First-principles data

formula & space group & functional & result \\
\hline
BaCaMgP$_{2}$ & Cmc2$_{1}$ & r²SCAN+rVV10 shifted to the HSE06 gap & n$_{∞}$ 2.73; high-frequency dielectric constant 7.47; n(589 nm) 3.18; Δn (long-wavelength limit) 0.058; Δn(589 nm) 0.114; lowest photon energy with direct absorption coefficient α$_{dir}$ ≥ 1 μm⁻¹ 2.01 eV \\
Ba$_{2}$Co(OH)$_{6}$ & P2$_{1}$/c & r²SCAN+U shifted to the HSE06 gap & n$_{∞}$ 1.73; high-frequency dielectric constant 3.00; n(589 nm) 1.75; Δn (long-wavelength limit) 0.008; Δn(589 nm) 0.008; Abbe value 51 \\
KPtO$_{2}$ & Cmcm & r²SCAN shifted to the HSE06 gap & n$_{∞}$ 2.66; high-frequency dielectric constant 7.10; Δn (long-wavelength limit) 2.100; Δn(589 nm) 0.616; lowest photon energy with direct absorption coefficient α$_{dir}$ ≥ 1 μm⁻¹ 1.68 eV; calculated energy difference ΔE (absorption onset minus band gap) 0.01 eV \\
Rb$_{4}$NpPu$_{3}$O$_{12}$ & Immm & r²SCAN shifted to the HSE06 gap & n$_{∞}$ 2.19; high-frequency dielectric constant 4.79; n(589 nm) 2.34; Δn (long-wavelength limit) 0.156; Δn(589 nm) 0.276; lowest photon energy with direct absorption coefficient α$_{dir}$ ≥ 1 μm⁻¹ 2.73 eV \\
InGa$_{2}$Br$_{8}$ & C2/m & r²SCAN+rVV10 shifted to the HSE06 gap & n$_{∞}$ 2.22; high-frequency dielectric constant 4.91; n(589 nm) 2.02; Δn (long-wavelength limit) 0.389; Δn(589 nm) 0.197; lowest photon energy with direct absorption coefficient α$_{dir}$ ≥ 1 μm⁻¹ 0.97 eV \\
Rb$_{3}$Er$_{3}$PuS$_{8}$ & R$\bar{3}$m & r²SCAN+rVV10 shifted to the HSE06 gap & n$_{∞}$ 2.15; high-frequency dielectric constant 4.61; n(589 nm) 2.34; Δn (long-wavelength limit) 0.188; Δn(589 nm) 0.362; lowest photon energy with direct absorption coefficient α$_{dir}$ ≥ 1 μm⁻¹ 2.18 eV \\
YbClF & P4/nmm & r²SCAN shifted to the HSE06 gap with spin–orbit coupling & n$_{∞}$ 1.91; high-frequency dielectric constant 3.63; n(589 nm) 1.98; Δn (long-wavelength limit) 0.095; Δn(589 nm) 0.131; Abbe value 12 \\
Na2ZnSi2O6 & Fdd2 & r²SCAN shifted to the HSE06 gap & n$_{∞}$ 1.56; high-frequency dielectric constant 2.42; n(589 nm) 1.57; Δn (long-wavelength limit) 0.002; Δn(589 nm) 0.002; Abbe value 65 \\